At the DFT (r2SCAN) level, tetragonal TaMn₂In (P4/mmm, #123) (AFM, alternating (001) planes) shows an atomic volume of 17 Å3/atom.